Crystal  Space group  Functional  Remark  Result
Ba1 Ca1 Ga4 O8  Imm2  r²SCAN + spin-orbit coupling  -  valence-band spin splitting 2 meV; conduction band spin-splitting energy 0.00 meV
F19 Sr4 Zn6  I23  r²SCAN  -  vibrational free energy at 50 K 39 meV/atom; vibrational free energy at 100 K 37 meV/atom; vibrational free energy at 200 K 22 meV/atom; vibrational free energy at 298 K -3 meV/atom; vibrational free energy at 600 K -120 meV/atom; vibrational free energy at 1000 K -335 meV/atom
F-43m InAs(100) on I-42d CuAlTe2(001), fit 2  -  r²SCAN+rVV10  -  min. cross-interface atomic distance 2.36 angstrom
Pm-3m TiRe(100) on P63cm YInO3(10-10)  -  r²SCAN+rVV10 with HSE06 band edges  this method failed a lab check: a barrier's change between two metals on one substrate  barrier height ΦBn 0.0377 eV; barrier height ΦBp 3.54 eV